LiSrBO3 (No. 14) was studied in vdW-DF-cx, where its volume of the conventional unit cell equals 280.3 Å³ and its number of formula units Z equals 4.
Within vdW-DF-cx, ZrWS4 (P-6m2) is found to have a volume of the conventional unit cell (Z = 1) of 116.2 Å³.
iridium diboride (No. 59) was studied in DFT (PBEsol), where its volume of the conventional unit cell equals 56.44 Å³ and its number of atoms in the cell equals 6.
Within HISS, Hf4Zn2Cd5 (No. 10) is found to have a volume of the conventional unit cell of 221.9 Å³ and a number of formula units Z of 1.
ordered Cs0.5K0.5CdP (No. 164) was studied in PET-OMat-S (machine-learned potential), where its volume of the conventional unit cell equals 187.8 Å³ and its number of atoms in the cell equals 6.
cubic PbZrO3 (Pm-3m) was studied in SevenNet-0 (machine-learned potential), where its volume of the conventional unit cell equals 74.55 Å³ and its number of atoms in the cell equals 5.
ZrVP (No. 62) was studied in r2SCAN meta-GGA, where its volume of the conventional unit cell equals 183.4 Å³ and its number of atoms in the cell equals 12.
Within revPBE, Na3VB6O13 (No. 19) (remark: it relaxed far from the starting structure) is found to have a volume of the conventional unit cell of 1087 Å³ and a number of formula units Z of 4.
Pb5ZnGa6S15 (No. 40) was studied in r2SCAN meta-GGA, where its volume of the conventional unit cell (Z = 4) equals 2554 Å³.
HfTiN (P4/nmm) was studied in BEEF-vdW, where its volume of the conventional unit cell equals 82.67 Å³ and its number of atoms in the cell equals 6.
Within r2SCAN+rVV10, Tl3Bi2MnSe6 (C2/m) is found to have a volume of the conventional unit cell (Z = 2) of 654.2 Å³.
Zr2Pt2GaBi (I-42d) was studied in r2SCAN+D3(BJ)-ATM, where its volume of the conventional unit cell (24 atoms) equals 508.0 Å³.
Within r2SCAN meta-GGA, Al3NPAs (Imm2) is found to have a volume of the conventional unit cell (Z = 2) of 204.8 Å³.
Sn(PO4)F (No. 15) was studied in r2SCAN meta-GGA, where its volume of the conventional unit cell equals 367.4 Å³, its number of formula units Z equals 4 and its volume per atom equals 13.12 Å³.
SnGe5N8 (F-43m) was studied in r2SCAN meta-GGA, where its volume of the conventional unit cell equals 586.5 Å³ and its number of atoms in the cell equals 56.
Within r2SCAN meta-GGA, LiSrP (P-6m2) is found to have a volume of the conventional unit cell of 67.51 Å³, a number of atoms in the cell of 3 and a volume per atom of 22.50 Å³.
Within r2SCAN meta-GGA, CdHg3Zn3Te7 (No. 160) is found to have a volume of the conventional unit cell (hexagonal axes) of 1362 Å³ and a number of atoms in the cell of 42.
Within OFR2, ZnPd3 (I4/mmm) is found to have a volume of the conventional unit cell (8 atoms) of 114.4 Å³.
Within TM, Nb5W2 (No. 166) is found to have a volume of the conventional unit cell (hexagonal axes) of 360.4 Å³ and a number of formula units Z of 3.
TlCr5Se8 (No. 12) was studied in r2SCAN meta-GGA, where its volume of the conventional unit cell (Z = 2) equals 608.7 Å³.
Within r2SCAN meta-GGA, rocksalt tantalum carbide is found to have a volume of the conventional unit cell of 89.17 Å³ and a number of atoms in the cell of 8.
Li2RhO2F (No. 164) was studied in r2SCAN meta-GGA, where its volume of the conventional unit cell (6 atoms) equals 54.56 Å³.
MgMo2O5 (No. 63) was studied in r2SCAN+U, where its volume of the conventional unit cell (32 atoms) equals 402.6 Å³.
Within r2SCAN meta-GGA, MgPb2Sn2Se5 (No. 44) is found to have a volume of the conventional unit cell of 540.2 Å³ and a number of formula units Z of 2.